Mn2O8V3 in C2/m
functional: r2SCAN+U
vibrational contribution to the free energy at 50 K: 68 meV atom⁻¹
vibrational contribution to the free energy at 100 K: 67 meV atom⁻¹
vibrational contribution to the free energy at 200 K: 59 meV atom⁻¹
vibrational contribution to the free energy at 298 K: 44 meV atom⁻¹
vibrational contribution to the free energy at 600 K: -37 meV atom⁻¹
vibrational contribution to the free energy at 1000 K: -200 meV atom⁻¹

Cl6InKZr in P-31c
functional: r2SCAN + spin-orbit coupling
energy separation of the spin-split valence bands: 0.00 meV
linear-in-k valence-band spin-splitting parameter: 0.00 eV Å
conduction-electron spin splitting: 0.00 meV
CB spin-splitting coefficient α: 0.00 eV Å

Ag2Cr5V3 in P4mm
functional: r²SCAN
remark: the magnetic order is undecided
magnetic moment: 0.18 Bohr magnetons per atom

R-3c AlF3(10-14) grown on Fm-3m Al(110)
functional: r2SCAN+rVV10
remark: this method missed its lab check
electronic contribution to the film's out-of-plane dielectric constant: 1.99

Pd2SnZr2 in P4/mbm
functional: r²SCAN
shear modulus: 48.2 GPa
elastic modulus: 130 GPa
Poisson's ratio: 0.35
density: 8.84 g/cc
bulk modulus (K): 142 GPa
universal anisotropy index (5G_V/GR + KV/KR − 6): 0.33

AuCsS2 in P4/mbm
functional: HSE
formation energy per atom: -0.61 eV atom⁻¹

Pnma SnS(100) on top of I4/mmm Bi2O2Se(101)
functional: r2SCAN+rVV10 with HSE06 band edges
hole barrier from SnS into Bi2O2Se: 0.995 eV
electron barrier from Bi2O2Se into SnS: 1.28 eV

Ag4SbSn in P4/mmm
functional: PBEsol+SOC
remark: doubtful
DOS near EF (about ±0.2 eV): 0.329 states/eV per atom